Simulation summary

crystal  space group  theory  result
C9H8MnO6  P21  r²SCAN+rVV10  largest on-site spin moment (sphere-integrated) 4.09 μB; energy change from the most favourable altermagnetic order to the most favourable competing order -8.3 meV per magnetic atom
Pt3IrO8  P63mc  r²SCAN  largest on-site spin moment (sphere-integrated) 0.34 μB; mean spin splitting ⟨ΔE_s⟩ of the filled bands (topmost 1 eV) 0.010 eV; average spin splitting in the lowest 1 eV of unoccupied states 0.00 eV; energy change from the most favourable altermagnetic order to the most favourable competing order 5.1 meV per magnetic atom
Fe5Ga2B2  Cmce  r²SCAN  largest on-site spin moment (sphere-integrated) 2.54 μB; energy change from the most favourable altermagnetic order to the most favourable competing order -85 meV per magnetic atom
Sr2NiBr6  No. 14  r²SCAN+U+rVV10  largest on-site spin moment (sphere-integrated) 1.64 μB; mean spin splitting ⟨ΔE_s⟩ of the filled bands (topmost 1 eV) 0.017 eV; average spin splitting in the lowest 1 eV of unoccupied states 0.003 eV; energy change from the most favourable altermagnetic order to the most favourable competing order 0.2 meV per magnetic atom
Zr6FeAg2  No. 189  r²SCAN  largest on-site spin moment (sphere-integrated) 1.00 μB
GdPdSn  Pnma  r²SCAN  largest on-site spin moment (sphere-integrated) 7.12 μB; energy change from the most favourable altermagnetic order to the most favourable competing order -2.5 meV per magnetic atom
Mg2Co3P  No. 194  r²SCAN  largest on-site spin moment (sphere-integrated) 1.58 μB
AgMnH2Cl8  No. 12  r²SCAN+U+rVV10  largest on-site spin moment (sphere-integrated) 3.13 μB
MnRu3Si2  No. 123  r²SCAN  largest on-site spin moment (sphere-integrated) 3.58 μB
NiRhRuO6  P-31c  r²SCAN+U  largest on-site spin moment (sphere-integrated) 1.66 μB; mean spin splitting ⟨ΔE_s⟩ of the filled bands (topmost 1 eV) 0.012 eV; average spin splitting in the lowest 1 eV of unoccupied states 0.004 eV
Tl3Mg2UTe6  C2/m  r²SCAN+rVV10  largest on-site spin moment (sphere-integrated) 1.80 μB
Mn4ZnGeN2  No. 187  r²SCAN  largest on-site spin moment (sphere-integrated) 3.22 μB; energy change from the most favourable altermagnetic order to the most favourable competing order -160 meV per magnetic atom
Mn2NbTe3  No. 11  r²SCAN+rVV10  largest on-site spin moment (sphere-integrated) 4.11 μB
BaCu3Ti4O12  No. 204  r²SCAN+U  largest on-site spin moment (sphere-integrated) 0.70 μB
GdCuPb  No. 194  r²SCAN  largest on-site spin moment (sphere-integrated) 7.19 μB; energy change from the most favourable altermagnetic order to the most favourable competing order -27 meV per magnetic atom
MgCo2Ga2  P4/m  r²SCAN  largest on-site spin moment (sphere-integrated) 1.25 μB; energy change from the most favourable altermagnetic order to the most favourable competing order -14 meV per magnetic atom
LaYCr2C3  No. 8  r²SCAN  largest on-site spin moment (sphere-integrated) 0.99 μB
Sc5MgZr2  P-1  r²SCAN  largest on-site spin moment (sphere-integrated) 0.34 μB
CrPuO3  Pnma  r²SCAN+U  largest on-site spin moment (sphere-integrated) 4.43 μB; mean spin splitting ⟨ΔE_s⟩ of the filled bands (topmost 1 eV) 0.004 eV; average spin splitting in the lowest 1 eV of unoccupied states 0.008 eV; energy change from the most favourable altermagnetic order to the most favourable competing order 0.6 meV per magnetic atom
Ag5Cu2F12  No. 8  r²SCAN+U  largest on-site spin moment (sphere-integrated) 0.80 μB
LaFeIrO6  No. 149  r²SCAN+U  largest on-site spin moment (sphere-integrated) 3.93 μB
SrCuF6  No. 2  r²SCAN  largest on-site spin moment (sphere-integrated) 0.55 μB
VAsO2  No. 12  r²SCAN+U  largest on-site spin moment (sphere-integrated) 1.54 μB
MnSbTe  No. 156  r²SCAN+rVV10  largest on-site spin moment (sphere-integrated) 3.59 μB